At the MACE-MPA-0 (machine-learned potential) level, the (112̄0) surface of rhombohedral Mg₄Ag₃Sn intermetallic (R3̄m, rhombohedral) (9.5 Å thick) shows a surface energy σ of 0.65 J/m². At the PET-MAD-S 1.6 (machine-learned potential) level, monoclinic LaAsP (P2₁/c, monoclinic) shows a formation energy of -1.23 eV per atom.